1. monoclinic Pd<sub>3</sub>Mg<sub>9</sub>Sr in C2/m, monoclinic: r2SCAN meta-GGA reflectance (λ = 450 nm) 62 %, reflectance (λ = 550 nm) 76 %, reflectance (λ = 633 nm) 81 %, reflectance (λ = 650 nm) 81 %
2. tetragonal Au<sub>5</sub>YCa<sub>4</sub> in P4/mmm, tetragonal: r2SCAN meta-GGA reflectance (λ = 450 nm) 42 %, reflectance (λ = 550 nm) 38 %, reflectance (λ = 633 nm) 66 %, reflectance (λ = 650 nm) 70 %